According to LDA, a neutral Zn-on-W antisite in WZn6 [Fm-3m] (28-atom cell, Zn-rich) has a defect formation energy of 1.24 eV.

At the r²SCAN+rVV10 level, C4H13Na5O16P2 [C2/c] shows a bulk-to-shear modulus ratio of 2.36, a speed of longitudinal sound waves of 5.39 km/s, a transverse sound velocity of 2.81 km/s, a mean acoustic wave velocity of 3.14 km/s, a Debye temperature of 437 K and a lower limit of lattice thermal conductivity of 1.3 W m⁻¹ K⁻¹.